Computed values

Crystal	Space group	Case	Method	Remark	Result
B1 NdTe (100)/orthorhombic FeAl6 (001) interface	-	-	r²SCAN+rVV10	-	work of separation 1.24 J/m²; shortest distance across 2.84 Å; contact potential -1.41 eV
Y6Cu2In	Immm	-	r²SCAN	-	states at the Fermi level 0.75 per eV per atom
ScGeTaO6	P4_2nm	-	r²SCAN	-	mean longitudinal polar phonon 86 meV
SrCo2(PO4)2	P-1	-	r²SCAN+U	-	mean Bader basin volume (Sr) 17.1 Å³; mean Bader basin volume (Co) 11.5 Å³; mean Bader basin volume (P) 2.8 Å³; mean Bader basin volume (O) 16.1 Å³
ordered SnZnSTe0.5Se0.5	Pm	-	r²SCAN+rVV10	-	calculated smallest direct gap 1.118 eV
RbMgScCl6	P-31c	-	r²SCAN+rVV10	-	quadrupole coupling size (Mg) 0.143 MHz; highest NQR line (Mg) 0.043 MHz; field gradient Vzz (Sc) -0.016 ×10²¹ V/m²; field gradient's asymmetry (Sc) 0.00; quadrupole coupling size (Sc) 0.087 MHz; highest NQR line (Sc) 0.019 MHz
half-Heusler TiNiSi	-	-	HSE06	-	calculated band gap 1.03 eV
NdAgPb	P6_3mc	mobile electrons	HSE06	-	Seebeck coefficient at 900 K (doping 1e+18 per cm³) -29 μV/K; Seebeck coefficient at 900 K (doping 1e+19 per cm³) -29 μV/K; Seebeck coefficient at 900 K (doping 1e+20 per cm³) -33 μV/K; Seebeck coefficient at 900 K (doping 1e+21 per cm³) -42 μV/K
LaAlSi2	P-3m1	-	PBEsol	-	lowest optical phonon at the zone centre (negative if imaginary) 84.06 cm⁻¹
non-crystalline Si0.4N0.4O0.2	-	silicon-site hafnium, mean across sites	HSE06	this method failed its lab check in oxides; a learned potential made the glass	transition level above valence band (0/-1) 3.87 eV; transition level below conduction band (0/-1) 0.82 eV
NbPt6Al	P4/mmm	-	r²SCAN	metallic, and in good metals electrons carry most of the heat	bulk over shear modulus 2.53; longitudinal sound speed 4.72 km/s; transverse sound speed 2.40 km/s; mean sound speed 2.69 km/s; Debye temperature 323 K; minimum lattice thermal conductivity 0.86 W/(m K)
C18H15CrNO3	P-1	oxygen-site fluorine, 2i Wyckoff site with reduced coordinates (0.41, 0.1, 0.03)	r²SCAN+rVV10 with HSE06 band edges	-	zero phonon line (electron capture at charge +1) 2.53 eV; relaxation energy (electron capture at charge +1) 1.00 eV; mean phonon energy (electron capture at charge +1) 81 meV; lower bound on the Huang Rhys factor (electron capture at charge +1) 12.3; classical barrier to nonradiative capture (electron capture at charge +1) 0.59 eV; emission peak if radiative (electron capture at charge +1) 1.53 eV